Simulation summary

We ran vdW-DF-cx on Bi2SeS3 in Cmc21 and found that its calculated band gap E_g is 0.9 eV.

We ran r²SCAN on rhombohedral Ca2YZn9 in R-3m, #166 and found that its d_NN(Zn–Zn) is 2.59 Å, its NN Y–Zn separation is 3.11 Å and its NN Ca–Zn separation is 3.12 Å.

When orthorhombic AgTaO2(SeO3) in Pbcm, #57 is calculated with HSE, the calculated smallest direct band-gap energy E_g,dir is 3.63 eV, the calculated band gap with SOC is 3.55 eV and the calculated direct band gap with SOC is 3.55 eV.

We ran r²SCAN on tetragonal RhPtSn4 in P4/mmm, #123 and found that its Bader partial charge averaged over Rh sites is -0.97 e, its Bader partial charge averaged over Pt sites is -1.32 e and its Bader partial charge averaged over Sn sites is 0.57 e.

When orthorhombic CaIr2Al3 in Cmcm, #63 is calculated with r²SCAN, the imaginary part of the interband dielectric function at 3 eV is 6.2 and the imaginary part of the interband dielectric function at 5 eV is 8.5.

When trigonal K3PrSb2O6 in P-3m1, #164 is calculated with r2SCAN shifted to the HSE06 gap, the RI at 589 nm (polarization ⊥ c) is 1.94 and the refractive index for 589 nm light polarised parallel to the c-axis is 1.85.

When a substitutional Te impurity at the Al site (TeAl) in amorphous AlO (atomic ratio Al:O = 40:60) is calculated with HSE (remark: this method missed its lab check; a learned potential made the glass), the spread (1σ) across sites of the vertical defect level above E_v for charge +3 to +2 is 0.62 eV, the spread (1σ) across sites of the vertical defect level above E_v for charge +2 to +1 is 0.20 eV and the spread (1σ) across sites of the vertical defect level above E_v for charge 0 to +1 is 0.51 eV.

We ran PET-MAD-S 1.6 (machine-learned potential) on Pd5Ag2As in I4/mmm (remark: doubtful: it relaxed to a cell whose proportions differ from the given one's by over 8%) and found that its lowest zone-centre optic mode frequency (negative when imaginary) is 32.69 cm-1.